Co<sub>2</sub>FeNPd in P4/mmm by r²SCAN => unit-cell volume 55.20 Å³, number of atoms in the cell 5
Li<sub>2</sub>NbO<sub>6</sub>Ta in R3 by r²SCAN => unit-cell volume (hexagonal axes) 316.2 Å³, number of atoms in the cell 30, volume per atom 10.54 Å³
AgAsSe in P-3m1 by r²SCAN+D3(BJ) => unit-cell volume 151.6 Å³, number of atoms in the cell 6, volume per atom 25.27 Å³
Rb2C2O5 in P-1 by r²SCAN => unit-cell volume 311.6 Å³, number of formula units Z 2
BaGa<sub>5</sub>Sc<sub>4</sub> in P4/mmm by GGA-PBEsol => unit-cell volume (Z = 1) 202.9 Å³, volume per atom 20.29 Å³
F<sub>6</sub>MnTl<sub>2</sub> in P-3m1 by CHGNet 0.3.0 (machine-learned potential) => unit-cell volume (Z = 1) 149.0 Å³
kagome FeGe by PET-OMat (a learned potential that was trained on PBE), at its own relaxed structure and not DFT's => unit-cell volume (6 atoms) 86.46 Å³
PTa in I4<sub>1</sub>md by GGA-PBEsol => unit-cell volume (8 atoms) 123.5 Å³, volume per atom 15.43 Å³
MgCuO₂ in Cm, #8 by rev-vdW-DF2 => unit-cell volume (8 atoms) 88.57 Å³
BiCaF<sub>7</sub> in P2<sub>1</sub>/m by r²SCAN => unit-cell volume 265.0 Å³, number of formula units Z 2, volume per atom 14.72 Å³
Be<sub>2</sub>Ge<sub>2</sub>Li in P4/nmm by GGA-PBE => unit-cell volume 146.5 Å³, number of formula units Z 2, volume per atom 14.65 Å³
FeNiSmSn<sub>2</sub> in I-4m2 by GGA-PBEsol => unit-cell volume (10 atoms) 202.6 Å³
BHfSTi in R3m by LDA => unit-cell volume (hexagonal axes, 12 atoms) 166.0 Å³
Mn5Pd6Sb in P2/m by r²SCAN => unit-cell volume (Z = 1) 184.8 Å³
AgCrO<sub>4</sub> in C2/m by r²SCAN+rVV10 => unit-cell volume 327.6 Å³, number of formula units Z 4
AlIn<sub>3</sub>N<sub>3</sub>P in P3m1 by LDA => unit-cell volume (Z = 1) 127.8 Å³